Calculated properties

- Mn3Te4 (C2/m): r²SCAN d ln M/d ln V 0.36, incompressibility K 45.9 GPa
- rhombohedral double perovskite Ba2BiTaO6: PBEsol static dielectric constant κ 82.0
- Ca5VO6 (C2/m), evaluated at temperature T = 600 K: r2SCAN+U a-axis phonon thermal conductivity κph 8.5 W/m·K, lattice thermal conductivity κl in the b direction 8.2 W/m·K, lattice thermal conductivity along the c axis 8.6 W/m·K
- LaAgIn3 (I4mm): r²SCAN CIE 1976 lightness 81, redness (a*) 2, CIELAB b* -1, chroma (C*ab) 2
- PbVO2(PO4) (P2_1/c): r²SCAN enthalpy of formation -2.29 eV/atom
- GaAl3As2PBi (Cm): PET-OMAD-S (machine-learned potential) mean atomic volume 24.2 Å³/atom
- Au3Ag2In (P2/m), (001) facet, 19.2 Å thin film: optB88-vdW (remark: doubtful: it includes the strain energy of another functional's geometry) surface energy 0.82 J m⁻²
- C4H13Na5O16P2 (C2/c): HSE06 calculated energy gap 6.94 eV
- CaHf(CN2)3 (R3c): an estimate of Ce³⁺'s light (r2SCAN+U ΔSCF and a learned potential's force constants, scaled to measurement) estimated Ce³⁺ 5d→4f emission energy 2.92 eV
- amorphous Sn66Mg25Si9 oxide: r2SCAN+rVV10 (remark: a learned potential made the glass) density 5.57 g/cm^3
- ZrTa2C3 (Immm): r²SCAN calculated energy gap including spin-orbit interaction 0.00 eV
- Li2SiSe3 (Cmc2_1): r²SCAN mean atomic volume 23.1 Å³/atom
- RuAgAs (P4/nmm): r²SCAN occupation n_4d per Ru atom 7.4, normalized first moment of the occupied Ru 4d projected density of states about EF -2.37 eV, occupation n_4d per Ag atom 9.8, normalized first moment of the occupied Ag 4d projected density of states about EF -4.67 eV, occupation n_4s per As atom 1.6, normalized first moment of the occupied As 4s projected density of states about EF -12.02 eV
- tetragonal potassium hexabromotellurate: r2SCAN+rVV10 band gap pressure coefficient -103 meV/GPa, calculated band gap volume deformation potential 1.71 eV, calculated derivative of the smallest direct gap with respect to ln V 0.72 eV, incompressibility K 16.6 GPa
- ScRu on SiGe(110): r²SCAN specific interfacial energy -1.18 J m⁻²
- CuSi (Immm), under an applied pressure of 7.5 GPa: r²SCAN mean atomic volume 13.1 Å³/atom
- ordered In0.5Ga0.5CrO3 (R3): r2SCAN+U elastic stiffness constant C11 372 GPa, elastic stiffness constant C12 171 GPa, elastic stiffness constant C13 145 GPa, elastic stiffness constant C33 302 GPa, elastic stiffness constant C44 110 GPa, elastic stiffness constant C14 -1.8 GPa
- TiIr2Cu (I4/mmm): PET-OMat-S (machine-learned potential) minimum optical phonon frequency ω_min at the Γ point (imaginary modes negative) 110.8 cm-1
- Pd13In5 (C2/m): r²SCAN mean atoms-in-molecules (AIM) charge on Pd -0.30 e, mean atoms-in-molecules (AIM) charge on In 0.79 e
- OsSbTe (P2_1/c), evaluated at temperature T = 300 K: r²SCAN median mean free path of heat carriers 85 nm, median group velocity of heat-carrying phonons 2.4 km s⁻¹, κ-weighted median phonon relaxation time 36 ps
- magnesium telluromolybdate (P2_12_12), substitutional F impurity at the O site, 4c site (0.22, 0.67, 0.11), most favorable growth conditions for this defect: r2SCAN+rVV10 with HSE06 band edges formation energy for EF in the middle of the band gap 0.41 eV
- tantalum monoxide (Pm-3m): PBEsol + spin-orbit coupling superconducting gap Δ 0.20 meV, relative spread of the superconducting gap 56 %, London penetration length 45 nm, SC coherence length (ξ) 450 nm, electronic specific heat coefficient γ including electron-phonon enhancement 2.2 mJ/(K² mol of formula units), total density of states at EF (spin up + spin down) 0.31 per eV per atom
- LaInGeS4 (P21), La on In's site, in the growth that favours it most: r2SCAN+rVV10 with HSE06 band edges (remark: further charges may be stable) formation energy in the +2 charge state with the Fermi level at the valence band maximum -1.01 eV, formation energy in the 0 charge state with the Fermi level at the valence band maximum 1.26 eV
- Ga2AlPAs2 (P3m1), biaxially strained by +1.5% in the (0001) plane: r²SCAN minimum optical phonon frequency ω_min at the Γ point (imaginary modes negative) 61.52 cm-1, direction-averaged lattice contribution to the thermal conductivity at 300 K 34.24 W/m·K, lattice contribution to the thermal conductivity normal to the c axis at 300 K 38.03 W/m·K, lattice thermal conductivity in the c direction at 300 K 26.67 W/m·K, directionally averaged lattice thermal conductivity at 300 K without isotope scattering 34.92 W/m·K